Calculated properties

Mg₂RhGa₈ (space group P4/mmm) | r2SCAN meta-GGA | shear modulus 19.9 GPa | Young modulus 54.6 GPa | Poisson coefficient 0.37 | volumetric mass density 6.18 g cm⁻³ | bulk modulus (K) 70.6 GPa | universal anisotropy index (5G_V/G_R + K_V/K_R − 6) 0.55
IrPd₂Zn₈ (space group Immm) | r2SCAN meta-GGA | shear modulus 38.0 GPa | Young modulus 104 GPa | Poisson coefficient 0.37 | volumetric mass density 9.81 g cm⁻³ | bulk modulus (K) 134 GPa | universal anisotropy index (5G_V/G_R + K_V/K_R − 6) 1.4
L21 Fe₂TiSn | r2SCAN meta-GGA | shear modulus 74 GPa | Young modulus 187 GPa
Ba2PdAuAl4 (space group Amm2) | r2SCAN meta-GGA | shear modulus 29.0 GPa | Young modulus 73.7 GPa | Poisson coefficient 0.27 | volumetric mass density 5.68 g cm⁻³ | bulk modulus (K) 52.5 GPa | universal anisotropy index (5G_V/G_R + K_V/K_R − 6) 0.83
MgGa₂SiN₄ (space group I4̄2m) | r2SCAN meta-GGA | shear modulus 111 GPa | Young modulus 280 GPa | Poisson coefficient 0.26 | volumetric mass density 4.70 g cm⁻³ | bulk modulus (K) 194 GPa | universal anisotropy index (5G_V/G_R + K_V/K_R − 6) 1.3
Mg₁₄CoVO₁₆ (space group Pmmm) | r2SCAN+U | shear modulus 129 GPa | Young modulus 308 GPa | Poisson coefficient 0.20 | volumetric mass density 3.91 g cm⁻³ | bulk modulus (K) 170 GPa | universal anisotropy index (5G_V/G_R + K_V/K_R − 6) 0.09
MnIr2Ga2 (space group P-3m1) | r2SCAN meta-GGA | shear modulus 58 GPa | Young modulus 157 GPa
Mn3Fe4Co8Ge (space group Pm-3m) | r2SCAN meta-GGA | shear modulus 121 GPa | Young modulus 304 GPa
weberite-type Ho₃TaO₇ | r2SCAN meta-GGA | shear modulus 91.1 GPa | Young modulus 229 GPa | Poisson coefficient 0.26 | volumetric mass density 9.09 g cm⁻³ | bulk modulus (K) 151 GPa | universal anisotropy index (5G_V/G_R + K_V/K_R − 6) 0.32
Ti2PbB2 (space group P-6m2) | DFT (PBEsol) | shear modulus 114 GPa | Young modulus 274 GPa
Ni₅Te₂O₁₂ (space group C2) | r2SCAN+U | shear modulus 65.9 GPa | Young modulus 167 GPa | Poisson coefficient 0.27 | volumetric mass density 5.74 g cm⁻³ | bulk modulus (K) 113 GPa | universal anisotropy index (5G_V/G_R + K_V/K_R − 6) 0.70
Ca2NiIrO6 (space group P21/c) | r2SCAN+U | shear modulus 70.5 GPa | Young modulus 184 GPa | Poisson coefficient 0.30 | volumetric mass density 6.25 g cm⁻³ | bulk modulus (K) 156 GPa | universal anisotropy index (5G_V/G_R + K_V/K_R − 6) 0.11